DFT results

Within DFT-r2SCAN, SrTeO4 (P2/c) is found to have a unit cell volume (Z = 2) of 175.3 Å³ and a volume per atom of 14.61 Å³.
Ag2Ru3Zr4 (I4/mmm) was studied in DFT-r2SCAN, where its unit cell volume (18 atoms) equals 324.4 Å³.
Within PBE+D3(BJ), Al4C2Sn (R3m) is found to have a unit cell volume (hexagonal axes, 21 atoms) of 318.3 Å³.
WTaSe4 (P-6m2) was studied in PBE+D3(BJ), where its unit cell volume (6 atoms) equals 122.8 Å³ and its volume per atom equals 20.46 Å³.
Within DFT-HSE06, Ga2In4SbP5 (C2/m) is found to have a unit cell volume of 491.3 Å³, a number of formula units Z of 2 and a volume per atom of 20.47 Å³.
Within DFT (LDA), MoSe3 (P6322) is found to have a unit cell volume (Z = 2) of 175.2 Å³.
Within DFT-PBEsol, Mg2Ge4TeS2Se3 (Cm) is found to have a unit cell volume of 511.5 Å³ and a number of formula units Z of 2.
Within AM05, GaRhS (Pmn21) is found to have a unit cell volume of 95.30 Å³ and a number of atoms in the cell of 6.
CuZr (Cm) was studied in EAM (force field) (remark: doubtful: it relaxed to a cell whose proportions differ from the given one's by over 8%), where its unit cell volume equals 291.0 Å³ and its number of formula units Z equals 8.
Sn3Ge5 (P-43m) was studied in PET-MAD-S 1.6 (machine-learned potential), where its unit cell volume (8 atoms) equals 220.0 Å³.
Within DFT-PBEsol, GaCsCl3 (P-1) is found to have a unit cell volume (Z = 2) of 340.1 Å³.
Ti2CaPbO6 (R3m) was studied in revPBE, where its unit cell volume (hexagonal axes, 30 atoms) equals 382.1 Å³.
Within rigid-ion Morse (force field), SnCaO3 (Imma) is found to have a unit cell volume of 250.0 Å³ and a number of formula units Z of 4.
CdCoMnSi (P4mm) was studied in DFT-PBEsol, where its unit cell volume (Z = 1) equals 51.64 Å³.
CrTiS2 (P-3m1) was studied in DFT-PBE, where its unit cell volume equals 59.24 Å³ and its number of atoms in the cell equals 4.
Within SevenNet-l3i5 (machine-learned potential), Pt4Hf2Mg2SbAs3 (C2) is found to have a unit cell volume of 483.8 Å³, a number of formula units Z of 2 and a volume per atom of 20.16 Å³.
RuFeRb2O6 (R3m) was studied in DFT-r2SCAN, where its unit cell volume (hexagonal axes) equals 438.1 Å³ and its number of atoms in the cell equals 30.
Pt3CuMo4 (Amm2) was studied in DFT-r2SCAN, where its unit cell volume equals 236.8 Å³, its number of formula units Z equals 2 and its volume per atom equals 14.80 Å³.
Au2LaSi2 (I4/mmm) was studied in DFT-PBEsol, where its unit cell volume equals 190.6 Å³, its number of formula units Z equals 2 and its volume per atom equals 19.06 Å³.
Within DFT-r2SCAN, In3Lu (Pm-3m) is found to have a unit cell volume of 94.92 Å³ and a number of formula units Z of 1.
Within DFT-PBEsol, CoSn4 (Ccce) is found to have a unit cell volume of 432.3 Å³ and a number of atoms in the cell of 20.
Y16Mg3Rh4Al (R3m) was studied in DFT-r2SCAN, where its unit cell volume (hexagonal axes, Z = 3) equals 1938 Å³ and its volume per atom equals 26.92 Å³.
Hf12O23 (P1) was studied in DFT-r2SCAN, where its unit cell volume (35 atoms) equals 502.2 Å³.
Within PET-OMAD-S (machine-learned potential), InSc5N6 (P-3m1) is found to have a unit cell volume (12 atoms) of 136.6 Å³ and a volume per atom of 11.38 Å³.
MnTe (P63/mmc) was studied in DFT-PBEsol, where its unit cell volume equals 85.95 Å³ and its number of atoms in the cell equals 4.
Within DFT-HSE06, IrGe (P4/nmm) is found to have a unit cell volume (4 atoms) of 59.77 Å³ and a volume per atom of 14.94 Å³.
NiCoAg5Fe3 (Pm) was studied in DFT-PBEsol, where its unit cell volume (Z = 1) equals 139.6 Å³ and its volume per atom equals 13.96 Å³.
Within DFT-HSE06, Al4Pt2MoTi (Pmmm) is found to have a unit cell volume of 119.3 Å³, a number of atoms in the cell of 8 and a volume per atom of 14.92 Å³.
Within PET-OMAD-S (machine-learned potential), Al5GaAs5P (Pm) is found to have a unit cell volume of 269.2 Å³, a number of atoms in the cell of 12 and a volume per atom of 22.44 Å³.
Within DFT-PBE, Th5La2O13 (R-3m) is found to have a unit cell volume (hexagonal axes, 60 atoms) of 913.8 Å³.
Within DFT-PBEsol, LiAgTa2Te6 (C2/m) is found to have a unit cell volume (Z = 2) of 493.6 Å³.
Within DFT-PBEsol, Bi3Mg4Rb (P4/mmm) (remark: doubtful: two programs disagree under PBEsol) is found to have a unit cell volume of 256.5 Å³ and a number of formula units Z of 1.